Computed values

Task: estimate the PBEsol, quasi-harmonic to first order, at constant pressure, with the electrons' part, if any result for La₅Cu₄P₄O₄Cl₂ (#139).
Answer: isobaric heat capacity Cp at 300 K (PBEsol) 439 J/(mol K)

Task: estimate the PBEsol, quasi-harmonic to first order, at constant pressure, with the electrons' part, if any result for LuMn₂B₆ (#71).
Answer: isobaric heat capacity Cp at 300 K (PBEsol) 147.6 J/(mol K)

Task: estimate the PBEsol, quasi-harmonic to first order, at constant pressure, with the electrons' part, if any result for Zr₇Sn (#187).
Answer: isobaric heat capacity Cp at 300 K (PBEsol) 200.0 J/(mol K)

Task: estimate the PBEsol, quasi-harmonic to first order, at constant pressure result for HfZr₂ (#191).
Answer: isobaric heat capacity Cp at 300 K (PBEsol) 74.7 J/(mol K)

Q: What does PBEsol, quasi-harmonic to first order, at constant pressure, with the electrons' part, if any give for La3TiBi5 (P63/mcm)?
A: The isobaric heat capacity Cp at 300 K (PBEsol) is 226.8 J/(mol K).

Task: estimate the PBEsol, quasi-harmonic to first order, at constant pressure, with the electrons' part, if any result for LiSn (#10).
Answer: isobaric heat capacity Cp at 300 K (PBEsol) 48.4 J/(mol K)

Task: estimate the PBEsol, quasi-harmonic to first order, at constant pressure, with the electrons' part, if any result for B2 TbCd.
Answer: isobaric heat capacity Cp at 300 K (PBEsol) 51.6 J/(mol K)

Measurements on Si (cubic, Fd-3m) find a heat capacity of 20 J/(mol K) (single crystal).
Task: estimate the PBEsol, quasi-harmonic to first order, at constant pressure result for Si (P2/m).
Answer: isobaric heat capacity Cp at 300 K (PBEsol) 20.2 J/(mol K)

Q: What does PBEsol, quasi-harmonic to first order, at constant pressure give for CeNiAl2 (Cmcm)?
A: The isobaric heat capacity Cp at 300 K (PBEsol) is 96.8 J/(mol K).

Q: What does PBEsol, quasi-harmonic to first order, at constant pressure give for CoNiBe₂ (#225)?
A: The isobaric heat capacity Cp at 300 K (PBEsol) is 78.8 J/(mol K).

Q: What does PBEsol, quasi-harmonic to first order, at constant pressure, with the electrons' part, if any give for ErTl3 (Pm-3m)?
A: The isobaric heat capacity Cp at 300 K (PBEsol) is 104.4 J/(mol K).